DFT results

MoReTe$_{4}$ (P-6m2, #187) was studied in DFT (LDA), where its net magnetic moment equals 0.00 μB/formula unit. Within r²SCAN+rVV10, SiSe$_{2}$ (P4$_{2}$/nmc, #137) is found to have a net moment per formula unit of 0.00 μB. Within DFT-r2SCAN, Ba2MgInBi4 (Cm) is found to have a magnetic moment of 0.00 μB per formula unit. Within r²SCAN+rVV10, Co$_{2}$SiSe$_{3}$ (P2$_{1}$, #4) is found to have a net moment per formula unit of 0.00 μB. Within DFT-r2SCAN, MnSiB (Fdd2, #43) is found to have a M$_{tot}$ per f.u. of 0.00 μB. Within DFT-r2SCAN, ScGa2AlO6 (Pna21) is found to have a total spin moment per formula unit of 0.00 μB. Within DFT-r2SCAN, RbNdTa$_{2}$O$_{6}$ (P4/mmm, #123) (remark: 4f moments left out) is found to have a net magnetic moment of 0.00 μB per formula unit. Within DFT-HSE06, CrV$_{3}$C$_{2}$N$_{2}$ (P-6m2, #187) (remark: doubtful: the run may have ended in a false, metastable or unconverged electronic or spin state; another spin order may be lower) is found to have a net moment of 1.83 μB/formula unit. Within PBEsol+SOC, Ni$_{4}$Zn (I4/m, #87) is found to have a total moment μ$_{tot}$ of 1.18 μB per formula unit. Within rVV10, CoNiSn$_{2}$ (Pmm2, #25) is found to have a total spin moment of 0.41 μB per formula unit. TiTaO$_{4}$ (P2/c, #13) was studied in PBEsol+SOC, where its total spin moment equals 0.99 μB per formula unit. Within r²SCAN+rVV10, FeI3 (P-31m) (remark: other calculations of this phase find no net moment) is found to have a total magnetic moment per formula unit of 5.0 μB. Within r²SCAN+rVV10, LiAgBr$_{2}$ (I4$_{1}$/amd, #141) is found to have a net moment per formula unit of 0.00 μB. CaPbN (P4/nmm, #129) was studied in r²SCAN+rVV10, where its total magnetic moment per formula unit equals 0.00 μB. Tl$_{3}$NpSn$_{2}$Te$_{6}$ (C2/m, #12) was studied in r²SCAN+rVV10, where its magnetic moment per formula unit equals 0.00 μB. Within DFT-r2SCAN, KNa$_{2}$AuO$_{2}$ (Pnnm, #58) is found to have a total magnetic moment of 0.00 μB/formula unit. B2 CoHf was studied in DFT-HSE06, where its magnetic moment equals 0.99 μB/formula unit. CeSm$_{2}$Ru$_{2}$ (C2/c, #15) was studied in DFT-r2SCAN (remark: 4f moments left out), where its total spin moment equals 0.00 μB/formula unit. TaNiCo$_{4}$ (F-43m, #216) was studied in DFT (LDA) (remark: another spin order may be lower), where its net moment equals 3.54 μB/formula unit. Within DFT-r2SCAN, Sr$_{2}$NiRh$_{4}$Sb$_{3}$ (P-4m2, #115) is found to have a total magnetic moment of 1.12 μB/formula unit. Co2AlO4 (Fd-3m) was studied in DFT-PBE (remark: another spin order may be lower), where its net magnetic moment equals 7.02 μB/formula unit. Within DFT-r2SCAN, cubic perovskite KMgH$_{3}$ is found to have a net magnetic moment of 0.00 μB/formula unit. Y$_{2}$Cu$_{3}$ (Cmce, #64) was studied in DFT-r2SCAN, where its total moment μ$_{tot}$ equals 0.00 μB per formula unit. Within DFT-r2SCAN, LaAl2Si2 (P-3m1) is found to have a magnetic moment of 0.00 μB per formula unit.